Crystal & Space group & Functional & Remark & Energy of mixing ΔE$_{mix}$ (reference states: KGaS$_{2}$ and CsGaS$_{2}$, both in space group I4/mcm) [meV atom⁻¹] \\
\hline
Ga$_{2}$KCsS$_{4}$ & #97 & hybrid DFT (HSE06) & doubtful: it includes the strain energy of another functional's geometry & 6.693 \\